DFT results

Within r²SCAN, Tl₂Sr₂O₃ (I2₁3, #199) is found to have a computed smallest direct gap of 0.64 eV.
(BF3)2(PF3) (P3m1) was studied in r2SCAN+rVV10, where its computed smallest direct gap equals 6.53 eV.
Within HSE06+D3, Rb6OSe2 (P-3) is found to have a computed smallest direct gap of 2.87 eV and a calculated density of 4.12 g cm⁻³.
Within HSE, Ba₂SrCl₆ (P3̄m1, #164) is found to have a computed smallest direct gap of 6.78 eV.